First-principles data

Task: estimate the rev-vdW-DF2 result for BiIn₄Ni in P4/mmm, No. 123 (remark: doubtful: it includes the strain energy of another functional's geometry).
Answer: E_f -0.01 eV atom⁻¹

Task: estimate the DFT (PBEsol) result for Mg2LaTaO6 in R-3.
Answer: E_f -2.94 eV atom⁻¹